iridarsenite (IrAs2) (space group P21/c) by r2SCAN meta-GGA => total spin moment per formula unit 0.00 μB
SbVP2Cl2 (space group P-6m2) by DFT (PBE) (remark: doubtful) => total spin moment 0.27 μB/formula unit
YLuCo2C2 (space group Fmmm) by HSE06 hybrid DFT (remark: another spin order may be lower) => net moment m per formula unit 3.90 Bohr magnetons
BeGa2Te4 (space group I-4) by r2SCAN+rVV10 => total magnetic moment 0.00 μB per formula unit
Ni8PdCu (space group P4/m) by r2SCAN+rVV10 => magnetic moment 5.98 μB/formula unit
InZr2SiN5 (space group P63/mmc) by r2SCAN meta-GGA => net magnetic moment 0.00 μB/formula unit
NiFe (space group R-3m) by DFT (PBE) => magnetic moment per formula unit 3.15 μB
Ti6IrZn (space group Amm2) by r2SCAN meta-GGA => net moment 0.00 μB/formula unit
LiTi2O4 (space group C2/m) by r2SCAN+U => net magnetic moment 0.00 μB/formula unit
dwornikite (NiSO4·H2O) by r2SCAN+D3 (remark: in its own antiferromagnetic order) => total magnetic moment 0.00 μB/formula unit
Ni5Be4B (space group P4/m) by r2SCAN meta-GGA => total magnetic moment 0.99 μB per formula unit
Ca6Cu5AuBiP5 (space group P-62m) by r2SCANh => magnetic moment 0.00 μB/formula unit
HfZrSb (space group I4/mmm) by r2SCAN meta-GGA => net moment per formula unit 0.00 μB
Sr3Cr(BO3)3 (space group R-3) by r2SCAN+U => magnetic moment 3.00 μB/formula unit
Co2PdTe3 (space group P21/m) by r2SCAN+rVV10 => magnetic moment per formula unit 0.09 μB
LiPd2H4 (space group Fd-3m) by r2SCAN meta-GGA => magnetic moment 0.00 μB/formula unit